First-principles data

Calculations on Cr2KF7 (Cmmm) (fixed KTi2F7 cell) with r²SCAN yield a magnetic moment per atom of 0.60 Bohr magnetons per atom. Calculations on V2MgO5 (Cmcm) with r2SCAN+U yield a magnetic moment per atom of 0.00 Bohr magnetons per atom. Calculations on LuGd7O12 (I212121) with r²SCAN yield a magnetic moment per atom of 0.35 Bohr magnetons per atom. With r2SCAN+rVV10, we obtain for WZn3As4 (P-1) a magnetic moment per atom of 0.00 Bohr magnetons per atom. With r²SCAN, we obtain for NiRh5Zn6 (Immm) a magnetic moment per atom of 0.00 Bohr magnetons per atom. With WC, we obtain for D019 Co3Mo (P63/mmc) a magnetic moment per atom of 0.23 Bohr magnetons per atom. Calculations on In2ZnAs2Br2 (Pmn21) with r²SCAN yield a magnetic moment per atom of 0.00 Bohr magnetons per atom. Calculations on V4CrFe (C2/m) with r²SCAN yield a magnetic moment per atom of 0.00 Bohr magnetons per atom. Calculations on NbCrS5 (P21/m) with r2SCAN+rVV10 yield a magnetic moment per atom of 0.38 Bohr magnetons per atom. With r²SCAN, we obtain for CuFeIrS4 (Imma) a magnetic moment per atom of 0.00 Bohr magnetons per atom. Calculations on Cu7Pt2Mg4Ba2 (R-3m) with r²SCAN yield a magnetic moment per atom of 0.00 Bohr magnetons per atom. Calculations on MnSiO3 (C2/c) with HSE06 yield a magnetic moment per atom of 0.00 Bohr magnetons per atom. With r²SCAN, we obtain for FeZr3 (Immm) a magnetic moment per atom of 0.00 Bohr magnetons per atom. Calculations on LiAg2IrF8 (P2/m) with r2SCAN+rVV10 yield a magnetic moment per atom of 0.00 Bohr magnetons per atom. With r²SCAN, we obtain for CoMgDy (Cmcm) (remark: 4f moments left out) a magnetic moment per atom of 0.00 Bohr magnetons per atom. Calculations on In4YBa3 (P4/mmm) with r²SCAN yield a magnetic moment per atom of 0.00 Bohr magnetons per atom. Calculations on LaMgVO5 (P21/c) with r2SCAN+U yield a magnetic moment per atom of 0.00 Bohr magnetons per atom. With N12, we obtain for Co3PdNi2 (P3m1) a magnetic moment per atom of 1.05 Bohr magnetons per atom.